* monoclinic HfZr4Ru [No. 12]: r2SCAN plasma frequency 2.94 eV, rms Fermi velocity 3.18 ×10⁵ m/s, resistivity times mean free path 19.9 ×10⁻¹⁶ Ω m², lowest plasma frequency 2.70 eV, highest plasma frequency 3.23 eV, resistivity times mean free path along best axis 16.1 ×10⁻¹⁶ Ω m²
* La6RhTe2 [P-62m]: r2SCAN+rVV10 plasma frequency 2.13 eV, rms Fermi velocity 2.67 ×10⁵ m/s, resistivity times mean free path 30.9 ×10⁻¹⁶ Ω m², lowest plasma frequency 1.75 eV, highest plasma frequency 2.73 eV, resistivity times mean free path along best axis 20.3 ×10⁻¹⁶ Ω m²
* tetragonal TaNiRh2 [No. 123]: r2SCAN plasma frequency 4.23 eV, rms Fermi velocity 5.03 ×10⁵ m/s, resistivity times mean free path 15.4 ×10⁻¹⁶ Ω m², lowest plasma frequency 3.72 eV, highest plasma frequency 4.46 eV, resistivity times mean free path along best axis 13.8 ×10⁻¹⁶ Ω m²
* hexagonal Mg9Cu2Al3Si7 [No. 174]: r2SCAN plasma frequency 3.10 eV, rms Fermi velocity 6.47 ×10⁵ m/s, resistivity times mean free path 35.4 ×10⁻¹⁶ Ω m², lowest plasma frequency 1.35 eV, highest plasma frequency 5.02 eV, resistivity times mean free path along best axis 14.4 ×10⁻¹⁶ Ω m²